Calculated properties

formula, space group, theory, result
C7H7NS5, P2_1/c, r²SCAN+rVV10, ⟨V_Bader⟩(C) 10.0 Å^3; ⟨V_Bader⟩(H) 6.1 Å^3; ⟨V_Bader⟩(N) 23.6 Å^3; ⟨V_Bader⟩(S) 25.7 Å^3
La3Ta2N6, I4/mmm, r2SCAN, ⟨V_Bader⟩(La) 19.2 Å^3; ⟨V_Bader⟩(Ta) 11.7 Å^3; ⟨V_Bader⟩(N) 14.4 Å^3
ZrNiZnIn, F-43m, r2SCAN, ⟨V_Bader⟩(Zr) 14.7 Å^3; ⟨V_Bader⟩(Ni) 16.5 Å^3; ⟨V_Bader⟩(Zn) 15.6 Å^3; ⟨V_Bader⟩(In) 18.9 Å^3
LiMnNp2O8, Cmmm, r²SCAN+U, ⟨V_Bader⟩(Li) 3.2 Å^3; ⟨V_Bader⟩(Mn) 8.1 Å^3; ⟨V_Bader⟩(Np) 14.2 Å^3; ⟨V_Bader⟩(O) 13.2 Å^3
Mg14CoNi, Amm2, r2SCAN, ⟨V_Bader⟩(Mg) 15.8 Å^3; ⟨V_Bader⟩(Co) 51.2 Å^3; ⟨V_Bader⟩(Ni) 46.5 Å^3
C13H10N2O4, Pc, r²SCAN+rVV10, ⟨V_Bader⟩(C) 10.0 Å^3; ⟨V_Bader⟩(H) 5.4 Å^3; ⟨V_Bader⟩(O) 16.5 Å^3; ⟨V_Bader⟩(N) 10.0 Å^3
NiSi4P4, P1, r2SCAN, ⟨V_Bader⟩(Ni) 13.8 Å^3; ⟨V_Bader⟩(Si) 10.9 Å^3; ⟨V_Bader⟩(P) 23.7 Å^3
Ca2AgZn3Al4, P-4m2, r2SCAN, ⟨V_Bader⟩(Ca) 14.6 Å^3; ⟨V_Bader⟩(Ag) 27.1 Å^3; ⟨V_Bader⟩(Zn) 25.6 Å^3; ⟨V_Bader⟩(Al) 15.6 Å^3
Fr2PuO2Br4, P2_1/c, r²SCAN+U, ⟨V_Bader⟩(Fr) 44.2 Å^3; ⟨V_Bader⟩(Pu) 16.5 Å^3; ⟨V_Bader⟩(O) 18.0 Å^3; ⟨V_Bader⟩(Br) 42.8 Å^3
Ho5Ni2Bi, I4/mcm, r2SCAN, ⟨V_Bader⟩(Ho) 20.3 Å^3; ⟨V_Bader⟩(Ni) 25.5 Å^3; ⟨V_Bader⟩(Bi) 40.7 Å^3
K3Ag2NpCl9, P-3m1, r²SCAN+U, ⟨V_Bader⟩(K) 24.8 Å^3; ⟨V_Bader⟩(Ag) 18.5 Å^3; ⟨V_Bader⟩(Np) 18.4 Å^3; ⟨V_Bader⟩(Cl) 34.1 Å^3
Ce5AcN6, C2/m, r2SCAN, ⟨V_Bader⟩(Ce) 18.4 Å^3; ⟨V_Bader⟩(Ac) 22.5 Å^3; ⟨V_Bader⟩(N) 15.2 Å^3
Fe6OF11, P1, r²SCAN+U, ⟨V_Bader⟩(Fe) 9.4 Å^3; ⟨V_Bader⟩(O) 14.3 Å^3; ⟨V_Bader⟩(F) 13.2 Å^3
Sc8Ge3PS4, R-3m, r2SCAN, ⟨V_Bader⟩(Sc) 11.0 Å^3; ⟨V_Bader⟩(Ge) 28.9 Å^3; ⟨V_Bader⟩(P) 27.7 Å^3; ⟨V_Bader⟩(S) 26.2 Å^3
Cs2LaLuS4, P-3m1, r²SCAN+rVV10, ⟨V_Bader⟩(Cs) 35.7 Å^3; ⟨V_Bader⟩(La) 20.8 Å^3; ⟨V_Bader⟩(Lu) 14.7 Å^3; ⟨V_Bader⟩(S) 32.7 Å^3
KCoNpS3, P2_1/m, r2SCAN, ⟨V_Bader⟩(K) 21.3 Å^3; ⟨V_Bader⟩(Co) 12.9 Å^3; ⟨V_Bader⟩(Np) 19.5 Å^3; ⟨V_Bader⟩(S) 30.7 Å^3
Ba3MoO6, P2_1/c, r2SCAN, ⟨V_Bader⟩(Ba) 23.7 Å^3; ⟨V_Bader⟩(Mo) 8.5 Å^3; ⟨V_Bader⟩(O) 14.9 Å^3
Na4ScIn3Si8O24, C2, r2SCAN, ⟨V_Bader⟩(Na) 8.3 Å^3; ⟨V_Bader⟩(Sc) 8.3 Å^3; ⟨V_Bader⟩(In) 11.2 Å^3; ⟨V_Bader⟩(Si) 2.8 Å^3; ⟨V_Bader⟩(O) 15.3 Å^3
Ca4AuIn, C2/c, r2SCAN, ⟨V_Bader⟩(Ca) 19.5 Å^3; ⟨V_Bader⟩(Au) 48.9 Å^3; ⟨V_Bader⟩(In) 70.3 Å^3
ScTiIr, Pnma, r2SCAN, ⟨V_Bader⟩(Sc) 11.3 Å^3; ⟨V_Bader⟩(Ti) 11.0 Å^3; ⟨V_Bader⟩(Ir) 32.1 Å^3
MnTi5Te10, P-1, r²SCAN+rVV10, ⟨V_Bader⟩(Mn) 12.8 Å^3; ⟨V_Bader⟩(Ti) 11.1 Å^3; ⟨V_Bader⟩(Te) 35.2 Å^3
RbYP2O7, P2_1/c, r2SCAN, ⟨V_Bader⟩(Rb) 27.7 Å^3; ⟨V_Bader⟩(Y) 12.5 Å^3; ⟨V_Bader⟩(P) 2.8 Å^3; ⟨V_Bader⟩(O) 17.7 Å^3
Sr2AgAu3As4, P-4m2, r2SCAN, ⟨V_Bader⟩(Sr) 19.3 Å^3; ⟨V_Bader⟩(Ag) 20.0 Å^3; ⟨V_Bader⟩(Au) 24.5 Å^3; ⟨V_Bader⟩(As) 22.5 Å^3
CaRh2Al2, P4/mbm, r2SCAN, ⟨V_Bader⟩(Ca) 12.5 Å^3; ⟨V_Bader⟩(Rh) 25.7 Å^3; ⟨V_Bader⟩(Al) 8.3 Å^3